## α-Zn2V2O7, Mn dopant on a Zn site
r2SCAN with HSE06 band edges results
number of unpaired spins in charge state +2: 3
number of unpaired spins in charge state +1: 4
number of unpaired spins in charge state 0: 5

## Sn3PtS4Se2Te2 (space group P1, triclinic)
DFT (LDA) results
formation enthalpy: -0.39 eV per atom

## HfAt2O7 (space group Cmcm, orthorhombic)
DFT-HSE06 results
theoretical band gap: 4.00 eV

## Ca6Sn2P (space group P-62m, hexagonal)
DFT-r2SCAN results
mean Bader charge on calcium atoms: 1.28 e
mean Bader charge on tin atoms: -2.65 e
mean Bader charge on phosphorus atoms: -2.35 e

## BaS8 (space group P2/c)
DFT-r2SCAN results
frequency of the softest of the zone-centre optic and cell-doubling modes calculated with r2SCAN: 14 1/cm

## Cd2GeSiAs4 (space group I-4, tetragonal), temp. 600 K
r2SCAN+rVV10 results
phonon frequency at which cumulative κ_lat reaches 50% of the total: 29 1/cm
phonon frequency at which cumulative κ_lat reaches 90% of the total: 87 1/cm

## ZrPtAg2 (space group Cmcm, orthorhombic), keeping the ZrPtPd2 lattice
DFT-PBEsol results
e-ph coupling constant: 0.559
electronic mean free path at T = 300 K: 4.076 nm

## β-PaH3, (100)-oriented surface, terminated by 2 H, with Pa beneath and, on the other side, terminated by 2 H, with Pa3H4 beneath
DFT-r2SCAN results
mean E_surf: 1.19 J/m2
mean direction-averaged surface stress (tensile positive): 0.7 N/m

## CsLiCd2Cl6 (space group C2/c, monoclinic)
r2SCAN+rVV10 results
average QTAIM atomic volume of Cs: 38.4 Å^3
average QTAIM atomic volume of Li: 3.7 Å^3
average QTAIM atomic volume of Cd: 18.4 Å^3
average QTAIM atomic volume of Cl: 34.5 Å^3

## V6FeIr (space group Amm2, orthorhombic)
DFT-r2SCAN results
dNN(V–Fe): 2.54 Å
shortest V–V distance: 2.54 Å
dNN(V–Ir): 2.56 Å

## Y3CuSiS7 (space group P63, hexagonal)
DFT-r2SCAN results
electron Fröhlich coupling constant: 1.45
Eb (electron polaron): 51 meV
polaronic electron mass: 1.0 m_e
hole–LO-phonon Fröhlich coupling αh: 1.90
polaron binding energy Ep (holes): 66 meV
polaron-renormalised hole mass: 1.8 m_e

## Tl2MgNp3O12 (space group C2/m, monoclinic)
DFT-r2SCAN results
energy above the convex hull: 65 meV atom⁻¹
cohesive energy (E_coh): 5.42 eV per atom
calculated density: 7.02 g/cc
SOC-corrected formation energy: -2.507 eV per atom

## AlCdInO4 (space group R3m)
MACE-MPA-0 (machine-learned potential) results
elastic constant C44: 30.20 GPa
ν (Hill average): 0.366
longitudinal wave velocity of the polycrystalline aggregate: 5.796 km/s
polycrystalline transverse sound velocity: 2.661 km/s
θD^el: 382.7 K

## BaTcO4 (space group I41/a, tetragonal)
DFT-r2SCAN results
mean Tc spin magnetic moment including the spin polarization it induces: 1 μB

## TbS2 (space group P4/nmm, tetragonal)
DFT-r2SCAN results
5d-projected local density of states at the Fermi level per eV per terbium atom: 0.026
3p-projected local density of states at the Fermi level per eV per sulfur atom: 0.17

## NASICON-type AgTi2(PO4)3
DFT-r2SCAN results
energy separation between the two highest valence bands: 0.00 eV

## CuTiTaS4 (space group Imma, orthorhombic)
DFT-r2SCAN results
formation enthalpy: -1.18 eV per atom

## LaY7O12 (space group C2/c, monoclinic), Y antisite on the La site
r2SCAN with HSE06 band edges results
remark: Its formation energy is below zero at every Fermi level, so either the crystal takes up this defect in bulk, or a competing phase that would limit it isn't listed
number of unpaired spins in charge state 0: 0.00
number of unpaired spins in charge state -1: 1

## YPaC2 (space group R-3m, rhombohedral)
DFT-HSE06 results
calculated density: 8.67 g/cc
E_hull (compound itself excluded from the hull): -42 meV atom⁻¹

## Na2MgSnSSe3 (space group Cm, monoclinic)
DFT (LDA) results
effective mass of electrons: 0.23 m_e

## CuSe2 (space group C2/m, monoclinic)
DFT-r2SCAN results
ε2^inter(0.5 eV): 26
ε2^inter(0.75 eV): 9.6
ε2^inter(1 eV): 4.0
ε2^inter(1.25 eV): 5.0
ε2^inter(1.5 eV): 6.4
ε2^inter(2 eV): 8.1

## VO2 (space group Fm-3m, cubic), keeping the WO2 lattice
DFT-r2SCAN results
elastic constant C12: 4.08 GPa
elastic constant C44: 34.08 GPa
highest spin moment of any atom: 1.270 μB
ν (Hill average): 0.274
longitudinal wave velocity of the polycrystalline aggregate: 7.418 km/s
polycrystalline transverse sound velocity: 4.141 km/s

## HgIn2Se3S (space group P1, triclinic)
r2SCAN+rVV10 results
formation enthalpy: -0.58 eV per atom

## TaMoC (space group P4/nmm, tetragonal)
DFT-r2SCAN results
Vzz(Ta): 1.83 ×10²¹ V/m²
EFG asymmetry parameter η at the Ta site: 0.00
magnitude of CQ(Ta): 141 MHz
highest nuclear quadrupole resonance frequency of tantalum: 30.1 MHz
Vzz(Mo): -4.84 ×10²¹ V/m²
EFG asymmetry parameter η at the Mo site: 0.00